Computed values

Compound & Symmetry & Method & Result \\
\hline
Sc-Sn compound Sc$_3$Sn$_7$ & Cmmm & DFT (r2SCAN) & interband contribution to ε$_2$ at 3 eV 18; interband contribution to ε$_2$ at 5 eV 7.8 \\
Sc5Ni2As & I4/mcm & DFT (r2SCAN) & interband contribution to ε$_2$ at 0.5 eV 69; interband contribution to ε$_2$ at 0.75 eV 55; interband contribution to ε$_2$ at 1 eV 37; interband contribution to ε$_2$ at 1.25 eV 30; interband contribution to ε$_2$ at 1.5 eV 23; interband contribution to ε$_2$ at 2 eV 14 \\
Zr-Ta-Nb compound ZrTaNb$_3$ & Cmcm & DFT (r2SCAN) & interband contribution to ε$_2$ at 0.5 eV 117; interband contribution to ε$_2$ at 0.75 eV 40; interband contribution to ε$_2$ at 1 eV 24; interband contribution to ε$_2$ at 1.25 eV 19; interband contribution to ε$_2$ at 1.5 eV 14; interband contribution to ε$_2$ at 2 eV 11 \\
ScCr$_6$Si$_6$ (scandium chromium silicide) & P6/mmm & DFT (r2SCAN) & interband contribution to ε$_2$ at 3 eV 12; interband contribution to ε$_2$ at 5 eV 13 \\
Hf-Fe-Co compound Hf$_2$FeCo & Fm$\bar{3}$m & DFT (r2SCAN) & interband contribution to ε$_2$ at 0.5 eV 38; interband contribution to ε$_2$ at 0.75 eV 15; interband contribution to ε$_2$ at 1 eV 15; interband contribution to ε$_2$ at 1.25 eV 12; interband contribution to ε$_2$ at 1.5 eV 13; interband contribution to ε$_2$ at 2 eV 18 \\
Pa2MoSi2 & P4/mbm & DFT (r2SCAN) & interband contribution to ε$_2$ at 0.5 eV 91; interband contribution to ε$_2$ at 0.75 eV 57; interband contribution to ε$_2$ at 1 eV 58; interband contribution to ε$_2$ at 1.25 eV 38; interband contribution to ε$_2$ at 1.5 eV 31; interband contribution to ε$_2$ at 2 eV 25 \\
AuC$_2$Hf$_4$Si & P$\bar{6}$m2 & DFT (r2SCAN) & interband contribution to ε$_2$ at 0.5 eV 48; interband contribution to ε$_2$ at 0.75 eV 51; interband contribution to ε$_2$ at 1 eV 47; interband contribution to ε$_2$ at 1.25 eV 32; interband contribution to ε$_2$ at 1.5 eV 17; interband contribution to ε$_2$ at 2 eV 13 \\
Cr2C & P-31m & DFT (r2SCAN) & interband contribution to ε$_2$ at 0.5 eV 40; interband contribution to ε$_2$ at 0.75 eV 42; interband contribution to ε$_2$ at 1 eV 34; interband contribution to ε$_2$ at 1.25 eV 37; interband contribution to ε$_2$ at 1.5 eV 38; interband contribution to ε$_2$ at 2 eV 29 \\
Pd6Cu2Sn & C2/m & DFT (r2SCAN) & interband contribution to ε$_2$ at 0.5 eV 78; interband contribution to ε$_2$ at 0.75 eV 73; interband contribution to ε$_2$ at 1 eV 52; interband contribution to ε$_2$ at 1.25 eV 40; interband contribution to ε$_2$ at 1.5 eV 30; interband contribution to ε$_2$ at 2 eV 19 \\
Mg4Rh3Au & R-3m & DFT (r2SCAN) & interband contribution to ε$_2$ at 3 eV 8.1; interband contribution to ε$_2$ at 5 eV 4.3 \\
La-Zn-Sn compound La$_2$ZnSn & Fm$\bar{3}$m & DFT (r2SCAN) & interband contribution to ε$_2$ at 0.5 eV 25; interband contribution to ε$_2$ at 0.75 eV 41; interband contribution to ε$_2$ at 1 eV 32; interband contribution to ε$_2$ at 1.25 eV 42; interband contribution to ε$_2$ at 1.5 eV 19; interband contribution to ε$_2$ at 2 eV 20 \\
La-Pt-Cu-Sn compound La$_2$Pt$_4$CuSn$_3$ & P$\bar{4}$m2 & DFT (r2SCAN) & interband contribution to ε$_2$ at 3 eV 7.9; interband contribution to ε$_2$ at 5 eV 7.5 \\
La$_2$Ni$_5$C$_3$ (lanthanum nickel carbide) & P4/mbm & DFT (r2SCAN) & interband contribution to ε$_2$ at 0.5 eV 60; interband contribution to ε$_2$ at 0.75 eV 33; interband contribution to ε$_2$ at 1 eV 26; interband contribution to ε$_2$ at 1.25 eV 26; interband contribution to ε$_2$ at 1.5 eV 22; interband contribution to ε$_2$ at 2 eV 13 \\
Y$_2$Pt$_6$GaB (yttrium platinum gallium boride) & R$\bar{3}$m & DFT (r2SCAN) & interband contribution to ε$_2$ at 3 eV 11; interband contribution to ε$_2$ at 5 eV 6.6 \\
Mg-Ag-Au compound Mg$_2$AgAu & P4/mmm & DFT (r2SCAN) & interband contribution to ε$_2$ at 3 eV 3.7; interband contribution to ε$_2$ at 5 eV 3.6 \\
Ba-Sc-In compound BaScIn$_2$ & P4/mmm & DFT (r2SCAN) & interband contribution to ε$_2$ at 3 eV 11; interband contribution to ε$_2$ at 5 eV 6.5 \\
Sc-Pd-Sn compound ScPd$_4$Sn & C2/m & DFT (r2SCAN) & interband contribution to ε$_2$ at 0.5 eV 51; interband contribution to ε$_2$ at 0.75 eV 35; interband contribution to ε$_2$ at 1 eV 27; interband contribution to ε$_2$ at 1.25 eV 19; interband contribution to ε$_2$ at 1.5 eV 15; interband contribution to ε$_2$ at 2 eV 14 \\
La-Nb-Ru compound LaNbRu$_2$ & P4/mmm & DFT (r2SCAN) & interband contribution to ε$_2$ at 0.5 eV 33; interband contribution to ε$_2$ at 0.75 eV 46; interband contribution to ε$_2$ at 1 eV 45; interband contribution to ε$_2$ at 1.25 eV 35; interband contribution to ε$_2$ at 1.5 eV 33; interband contribution to ε$_2$ at 2 eV 26 \\
BaNi2P4 & Fddd & DFT (r2SCAN) & interband contribution to ε$_2$ at 0.5 eV 40; interband contribution to ε$_2$ at 0.75 eV 25; interband contribution to ε$_2$ at 1 eV 20; interband contribution to ε$_2$ at 1.25 eV 15; interband contribution to ε$_2$ at 1.5 eV 12; interband contribution to ε$_2$ at 2 eV 13 \\
Y2FeNiC & P4/mmm & DFT (r2SCAN) & interband contribution to ε$_2$ at 3 eV 10; interband contribution to ε$_2$ at 5 eV 5.1 \\
Y-Ru-Sn compound Y$_3$Ru$_2$Sn$_3$ & C2/m & DFT (r2SCAN) & interband contribution to ε$_2$ at 3 eV 15; interband contribution to ε$_2$ at 5 eV 7.5 \\
YPdAs & P63mc & DFT (r2SCAN) & interband contribution to ε$_2$ at 3 eV 12; interband contribution to ε$_2$ at 5 eV 7.9 \\
La-Y-In compound La$_3$YIn$_{12}$ & P4/mmm & DFT (r2SCAN) & interband contribution to ε$_2$ at 3 eV 7.5; interband contribution to ε$_2$ at 5 eV 8.0 \\
Ti$_5$Sn$_2$N$_3$ (titanium tin nitride) & R$\bar{3}$m & DFT (r2SCAN) & interband contribution to ε$_2$ at 3 eV 10; interband contribution to ε$_2$ at 5 eV 9.7 \\
CGe$_2$Ti$_2$Y$_2$ & I4/mmm & DFT (r2SCAN) & interband contribution to ε$_2$ at 3 eV 12; interband contribution to ε$_2$ at 5 eV 8.3 \\
Ru-Rh-Pt compound RuRhPt & Imm2 & DFT (r2SCAN) & interband contribution to ε$_2$ at 0.5 eV 196; interband contribution to ε$_2$ at 0.75 eV 131; interband contribution to ε$_2$ at 1 eV 122; interband contribution to ε$_2$ at 1.25 eV 76; interband contribution to ε$_2$ at 1.5 eV 56; interband contribution to ε$_2$ at 2 eV 37 \\
ordered Mg$_{0.5}$Zn$_{2.5}$Au$_2$ & C2/m & DFT (r2SCAN) & interband contribution to ε$_2$ at 3 eV 6.9; interband contribution to ε$_2$ at 5 eV 3.3 \\
Ba$_2$MgGa$_4$Ge$_3$ (barium magnesium gallium germanide) & P$\bar{4}$m2 & DFT (r2SCAN) & interband contribution to ε$_2$ at 3 eV 16; interband contribution to ε$_2$ at 5 eV 6.0 \\
Y-Ag-Al compound YAg$_4$Al$_8$ & I4/mmm & DFT (r2SCAN) & interband contribution to ε$_2$ at 0.5 eV 79; interband contribution to ε$_2$ at 0.75 eV 60; interband contribution to ε$_2$ at 1 eV 49; interband contribution to ε$_2$ at 1.25 eV 44; interband contribution to ε$_2$ at 1.5 eV 37; interband contribution to ε$_2$ at 2 eV 35 \\
La2MoC2 & Pnma & DFT (r2SCAN) & interband contribution to ε$_2$ at 3 eV 11; interband contribution to ε$_2$ at 5 eV 7.5 \\
PdPt$_4$B (palladium platinum boride) & C2/c & DFT (r2SCAN) & interband contribution to ε$_2$ at 0.5 eV 124; interband contribution to ε$_2$ at 0.75 eV 68; interband contribution to ε$_2$ at 1 eV 44; interband contribution to ε$_2$ at 1.25 eV 32; interband contribution to ε$_2$ at 1.5 eV 25; interband contribution to ε$_2$ at 2 eV 17 \\
Ta-Zn-Ga-Al compound TaZnGaAl & I$\bar{4}$m2 & DFT (r2SCAN) & interband contribution to ε$_2$ at 0.5 eV 16; interband contribution to ε$_2$ at 0.75 eV 12; interband contribution to ε$_2$ at 1 eV 15; interband contribution to ε$_2$ at 1.25 eV 18; interband contribution to ε$_2$ at 1.5 eV 13; interband contribution to ε$_2$ at 2 eV 14 \\